First-principles data

- orthorhombic calcium silver germanide (CaAg₃Ge₂) in Immm: DFT (r2SCAN) calculated band gap 0.00 eV
- monoclinic La-Rh-Bi compound LaRh₃Bi₂ in P2₁/m: DFT (r2SCAN) resistivity–mean free path product along the worst axis 38.9 ×10⁻¹⁶ Ω m²